DFT results

Within DFT-r2SCAN, Cu$_8$Ge$_3$ (space group C2/m) is found to have a total magnetic moment per formula unit of 0.00 μB.
Mn$_2$Co$_3$Al (space group Cmmm) was studied in optB88-vdW, where its magnetic moment equals 8.02 μB per formula unit.
Al$_2$ZrO$_5$ (space group C2/c) was studied in DFT-r2SCAN, where its total spin moment per formula unit equals 0.00 μB.
Within DFT (LDA), CsGdTe$_2$ (space group P6$_3$/mmc) (remark: other calculations of this phase find no net moment) is found to have a total magnetic moment per formula unit of 7.0 μ_B.
BiThI7 (space group C2/m) was studied in r2SCAN+rVV10, where its total magnetic moment equals 0.00 μB per formula unit.
Mn(AsF6)2 (space group P21) was studied in r2SCAN+U+rVV10 (remark: the magnetic order is undecided), where its net magnetic moment equals 5.00 μB/formula unit.
paraelectric hexagonal YMnO$_3$ (space group P6$_3$/mmc) was studied in rSCAN (remark: other calculations of this phase find no net moment), where its magnetic moment per formula unit equals 4.0 μB.
Within r2SCAN+rVV10, CaMnIrGe$_2$ (space group I-4m2) (remark: other calculations of this phase find no net moment) is found to have a total magnetic moment per formula unit of 2.87 μB.